Computed values

r2SCAN predicts that Ni6IrPt (P4/mmm, #123) has a C_abs/V of a small sphere in water (400–700 nm) of 12 μm²/μm³ and a C_abs/V of a small sphere in water (700–1350 nm) of 3.3 μm²/μm³.

r2SCAN gives ScPt6Al (P4/mmm, #123) a density of states at the Fermi level with spin-orbit coupling of 0.67 per eV per atom and a cohesive energy per atom with spin-orbit coupling (SOC) of 5.70 eV/atom.

HSE06 predicts that Ag4TeO5 (C2/c, #15) has a calculated band gap of 1.00 eV.

r2SCAN with HSE06 band edges predicts that Al-site Mg (MgAl) in InAlO3 (P63/mmc, #194) (remark: further charges may be stable) has a N_unpaired (q = 0) of 1 and a N_unpaired (q = -1) of 0.00.

TASK predicts that Cd4S3Se (Pmm2) has a calculated minimum direct band gap of 2.208 eV.

r2SCAN predicts that Ca2AlSi (P21/m, #11) has an electronic density of states at the Fermi level N(E_F) of 0.41 per eV per atom.

r2SCAN gives Ni3Al4O9 (100) (C2/m, #12) a surface energy σ of 0.87 J m-2.

r2SCAN predicts that Cd3Sn2Se2Te3 (C2/m, #12) (biaxially strained by +1.5% in the (001) plane) has a density of electronic states g(E) within roughly 0.2 eV on either side of the Fermi level of 0.066 states/eV per atom, an energy difference ΔE with respect to the unstrained lattice of 2.896 meV per atom and a mean in-plane stress σ_∥ (positive = tensile) of 1.081 GPa.

r2SCAN+rVV10 gives KSeH (P21/m) a number of 3p electrons per potassium atom in filled states of 6.0, a centroid of the occupied K 3p PDOS (E_VBM = 0) of -12.92 eV, a number of 1s electrons per hydrogen atom in filled states of 0.8, a centroid of the occupied H 1s PDOS (E_VBM = 0) of -5.77 eV, a number of 4p electrons per selenium atom in filled states of 4.9 and a centroid of the occupied Se 4p PDOS (E_VBM = 0) of -1.28 eV.

r2SCAN gives amorphous Si0.8Zr0.2O1.45N0.36 on GaN (remark: a learned potential made the glass) a density of the insulating layer of 2.902 g/cc and a gate dielectric optical permittivity ε_opt of 2.856.

r2SCAN gives Pb2VO2(SeO3)2Cl (P21, #4) a V–O nearest-neighbor distance of 1.62 Å, a Se–O nearest-neighbor distance of 1.68 Å, a Pb–O nearest-neighbor distance of 2.51 Å and a Pb–Cl nearest-neighbor distance of 2.90 Å.

r2SCAN+rVV10 predicts that CuIn2Se2S2 (C2, #5) has a J_s of 0.038 T and a P(E_F) of -36 %.

r2SCAN gives MgInGaF6 (P312) a powder d_eff of 0.04 pm/V, a maximum SHG coefficient d for parallel pump and harmonic polarizations of 0.05 pm/V and a Miller's delta of 0.012 pm/V.

PBEsol gives Zr2CN4 (P-3m1) an elastic-constant Debye temperature T_D of 383.4 K.

r2SCAN gives Ru3Au5 (Cmcm) a density of 16.69 g/cc, a formation energy ΔE_cp relative to the most competing phases of 37 meV per atom, a cohesive energy E_c of 4.46 eV/atom and a density of states at the Fermi level of 0.49 per eV per atom.

r2SCAN+rVV10 predicts that non-crystalline 69.5Ta2O5·30.5SiO2 (remark: a learned potential made the glass) has a density of 6.482 g/cc, a Young's modulus (Y) of 78.503 GPa, a mean number of nearest neighbours around a cation of 5.189, a bond length averaged over all bonds of 1.897 Å and a formation energy relative to the pure elements of -3.000 eV/atom.

r2SCAN+D3(BJ) gives a sheet of WSSe (Pm) (1 layer) an average nearest-neighbour interatomic distance of 2.444 Å, a geometric thickness (center to center of the outermost atoms) of 3.362 Å, a cell length a of 3.235 Å and a cell length b of 5.598 Å.

r2SCAN+rVV10 with HSE06 band edges predicts that Bi-site C (CBi) in half-Heusler LaPdBi (at the chemical potential limit most favorable to the defect) has a defect formation energy at mid-gap of 4.30 eV.

r2SCAN predicts that TlCuPuS3 (Cmcm, #63) has a magnitude of the Pu spin magnetic moment with spin-orbit coupling of 3.91 μB and a total m_s (with SOC) of 3.86 μB per formula unit.

HSE06 predicts that Mg2TlSn2As5 (C222, #21) has a calculated band gap of 0.70 eV.

DD-RSH-CAM gives a Cu vacancy (VCu) in CaCuSF (P4/nmm, #129) an ε(0/1−) − E_v of 0.11 eV and an E_c − ε(0/1−) of 3.71 eV.

HSE06 predicts that CaZn3(CO3)4 (01-12) (R32, #155) (O termination above O, ZnC, O and O, from the bulk band edges) has a surface ionization potential of 7.84 eV.

r2SCAN predicts that Ir4Pd4Ge (I4/mmm, #139) has a shear modulus of elasticity of 82 GPa and a Young's modulus (Y) of 221 GPa.

r2SCAN gives Mg2InCr3S8 (R-3m) (at 300 K) a κ_ph ∥ a of 12 W/(m·K), a b-direction phonon thermal conductivity k_ph of 12 W/(m·K) and a lattice thermal conductivity κ_l in the c direction of 12 W/(m·K).